Calculated properties

KNaTl2Se4 (space group I422) by r2SCAN+rVV10 -> lowest optical vibration 34 cm⁻¹, highest vibration at Γ, with the longitudinal shift 202 cm⁻¹, frequency of Na in step with its own copies 82 cm⁻¹
rhombohedral BiInTe3 (space group R-3m, No. 166) by r2SCAN+rVV10 -> lowest optical vibration 16 cm⁻¹, highest vibration at Γ, with the longitudinal shift 159 cm⁻¹
rhombohedral BiSbTe3 (space group R3m, No. 160) by r2SCAN+rVV10 -> lowest optical vibration 42 cm⁻¹, highest vibration at Γ, with the longitudinal shift 166 cm⁻¹
hexagonal KZnAs (space group P63/mmc, No. 194) by r2SCAN+rVV10 -> lowest optical vibration 51 cm⁻¹, highest vibration at Γ, with the longitudinal shift 272 cm⁻¹, frequency of K in step with its own copies 115.5 cm⁻¹
TaO2(ClO2) (space group Pc) by r2SCAN+rVV10 -> lowest optical vibration 68 cm⁻¹, highest vibration at Γ, with the longitudinal shift 989 cm⁻¹, total width of the hyperbolic ranges 584 cm⁻¹, lowest polar vibration 68 cm⁻¹
PbI2 (space group Fm-3m) by r2SCAN+rVV10 -> lowest optical vibration 36 cm⁻¹, top vibration frequency 102 cm⁻¹
tetragonal LuMg2Zn4 (space group I4/mmm, No. 139) by r²SCAN -> lowest optical vibration 46 cm⁻¹, highest vibration at Γ, without the longitudinal shift 399 cm⁻¹, frequency of Lu with the other atoms held 78 cm⁻¹
orthorhombic LiHfNSe (space group Pmmn, No. 59) by r2SCAN+rVV10 -> lowest optical vibration 87 cm⁻¹, highest vibration at Γ, with the longitudinal shift 684 cm⁻¹, total width of the hyperbolic ranges 457 cm⁻¹